{"formula": "(001)-oriented Au10CaK surface", "sg": "Pmmm", "case": "another cut", "xc": "DFT (r2SCAN)", "work function φ [eV]": 3.24}
{"formula": "Cs2HgSn3Se8", "sg": "P212121", "xc": "PBE0", "E_form [eV per atom]": -0.71}
{"formula": "InPd5Sc3", "sg": "P6_3/mcm", "xc": "DFT (r2SCAN)", "principal component of the electric field gradient at the scandium site [×10²¹ V/m²]": 1.57, "asymmetry parameter η of the Sc EFG tensor": 0.60, "absolute value of the nuclear quadrupole coupling constant of scandium [MHz]": 8.37, "highest NQR transition frequency for Sc [MHz]": 1.73, "principal component of the electric field gradient at the indium site [×10²¹ V/m²]": -1.16, "asymmetry parameter η of the In EFG tensor": 0.00}
{"formula": "KRb4H5", "sg": "R-3m", "case": "-1% biaxial strain in the (0001) plane", "xc": "DFT-PBEsol", "remark": "without LO-TO splitting", "ω_max(Γ) [1/cm]": 751}
{"formula": "(101)-oriented Mg2BaF6 surface", "sg": "P4/mmm", "case": "terminated by a half-occupied layer of F over F and MgF, from the bulk band edges", "xc": "hybrid DFT (HSE06)", "valence band maximum below the vacuum level [eV]": 9.69}
{"formula": "CsTmCdTe3", "sg": "Cmcm", "xc": "HSE06+D3", "remark": "4f levels left out", "computed electronic band gap [eV]": 2.06, "lab value": "band gap 2.01 eV (orthorhombic)"}
{"formula": "GaNi7As2", "sg": "I4/mmm", "case": "+2% biaxial strain in the (001) plane", "xc": "revTPSS", "computed electronic band gap [eV]": 0.00}
{"formula": "SiH2", "sg": "P2_1/m", "xc": "r²SCAN+rVV10 shifted to the HSE06 gap", "long-wavelength refractive index": 1.93, "ion-clamped dielectric constant": 3.74, "refractive index at 589 nm": 1.99, "long-wavelength Δn": 0.133, "double refraction for 589 nm light": 0.156, "reciprocal dispersive power": 22}
{"formula": "IrRhBaO6", "sg": "P312", "case": "at 300 K", "xc": "DFT (r2SCAN)", "single-grain lattice thermal conductivity κl (a axis, 100 nm grain) [W m-1 K-1]": 4.5, "κL along b in a single 100 nm grain [W m-1 K-1]": 4.5, "intragrain lattice thermal conductivity along c for a grain size of 100 nm [W m-1 K-1]": 1.6}
{"formula": "BaPd8O16", "sg": "Pc", "xc": "DFT (r2SCAN)", "barium 5d density of states at the Fermi energy per eV per barium atom": 0.065, "palladium 4d density of states at the Fermi energy per eV per palladium atom": 0.48, "oxygen 2p density of states at the Fermi energy per eV per oxygen atom": 0.21}
{"formula": "VSn2TlBr8", "sg": "P-1", "xc": "r²SCAN+U+rVV10", "absolute value of the nuclear quadrupole coupling constant of vanadium [MHz]": 8.02, "highest NQR transition frequency for V [MHz]": 1.71}
{"formula": "Au6Mg5Sc", "sg": "Immm", "xc": "DFT (r2SCAN)", "reflectance (λ = 450 nm) [%]": 74, "reflectance (λ = 550 nm) [%]": 79, "reflectance (λ = 633 nm) [%]": 80, "reflectance (λ = 650 nm) [%]": 80}
{"formula": "C6Br4O6Ru2", "sg": "C2/m", "case": "at 2 GPa", "xc": "G0W0+BSE", "binding energy of the first direct exciton [eV]": 1.375, "optical gap (lowest bright exciton) [eV]": 4.014, "BSE refractive index at 589 nm": 1.934}
{"formula": "AuCuTlRbI4", "sg": "C2", "case": "+1% uniaxial strain along [100]", "xc": "HSE12s", "lowest zone-center optical phonon frequency (negative if imaginary) [1/cm]": 19.44}
{"formula": "NbCaF7", "sg": "P2_1/m", "case": "at 300 K", "xc": "DFT (r2SCAN)", "force from third-order IFCs as % of that from second-order IFCs at classical thermal displacements": 15, "percentage of the inverse lifetime of heat-carrying phonons due to four-phonon collisions": 16, "percentage contribution of tunneling to thermal conductivity": 39}
{"formula": "IrCuZn2", "sg": "I4/mmm", "xc": "DFT (r2SCAN)", "bare conduction-electron plasma energy Ep [eV]": 6.54, "minimum principal-axis bare plasma energy ħω_p,min [eV]": 5.57, "lowest plasmon energy ħω_pl [eV]": 15.95, "plasmonic figure of merit −ε′/ε″ at 633 nm": 0.50, "percentage of solar radiation absorbed by an opaque slab [%]": 35, "T_vis of a 10 nm film [%]": 26}
{"formula": "Cr3GaMn2Se8", "sg": "R-3m", "xc": "DFT (r2SCAN)", "formation energy relative to the convex hull [meV atom⁻¹]": 32, "cohesive energy per atom [eV per atom]": 3.70, "density [g/cm³]": 5.27}
{"formula": "C10H6F4I2N2S", "sg": "P-1", "xc": "r²SCAN+rVV10", "number of 2p electrons per carbon atom in filled states": 2.5, "mean energy of the filled carbon 2p states measured from the valence band edge [eV]": -6.12, "number of 1s electrons per hydrogen atom in filled states": 0.6, "mean energy of the filled hydrogen 1s states measured from the valence band edge [eV]": -6.86, "number of 2p electrons per nitrogen atom in filled states": 3.3, "mean energy of the filled nitrogen 2p states measured from the valence band edge [eV]": -6.66}
{"formula": "Bi2.571Sb1.429GeTe7", "sg": "P-3m1", "case": "random alloy", "xc": "r²SCAN+rVV10", "ΔH_mix [meV atom⁻¹]": 0.5, "regular solution parameter Ω [eV per shared site]": 0.006, "density [g/cm³]": 7.05, "excess volume over the linear Vegard interpolation between end members [%]": 0.3}
{"formula": "Ni3Ca2Si2", "sg": "Pmma", "xc": "DFT (r2SCAN)", "plasma frequency [eV]": 3.02, "root-mean-square Fermi velocity [×10⁵ m/s]": 3.21, "product of electrical resistivity ρ and carrier mean free path λ [×10⁻¹⁶ Ω m²]": 18.9, "smallest principal plasma frequency [eV]": 1.35, "maximum Drude plasma frequency [eV]": 4.12, "electrical resistivity times electron mean free path (ρ·λ) for transport along the best axis [×10⁻¹⁶ Ω m²]": 11.1}
{"formula": "Ge2P3N", "sg": "P21", "xc": "SCAN+rVV10", "DOS near EF (about ±0.4 eV) [states/eV per atom]": 0.141}
{"formula": "Ga2MoO6", "sg": "P42/mnm", "xc": "r²SCAN + spin-orbit coupling", "remark": "The undoped crystal's own electrons and holes change the coefficient by 10 μV/K or more up to 10¹⁸ per cm³ at 900 K, and the second set's often at heavier doping and lower temperature too. Those values hang on the gap, and on giving electrons and holes the same relaxation time. r2SCAN usually makes a gap too narrow. HSE06 gives these bands a gap of 2.00 eV", "intrinsic Seebeck coefficient at 600 K with DOS scattering [μV/K]": -698, "intrinsic Seebeck coefficient at 900 K with DOS scattering [μV/K]": -484}
{"formula": "C14H14O6", "sg": "P-1", "xc": "r²SCAN+rVV10", "average QTAIM charge of C [e]": 0.40, "average QTAIM charge of H [e]": 0.10, "average QTAIM charge of O [e]": -1.18}
{"formula": "Rb3AgMn2Cl9", "sg": "P-3m1", "xc": "r²SCAN+U+rVV10", "distance between the nearest manganese and chlorine atoms [Å]": 2.43, "distance between the nearest silver and chlorine atoms [Å]": 2.60, "distance between the nearest rubidium and chlorine atoms [Å]": 3.53}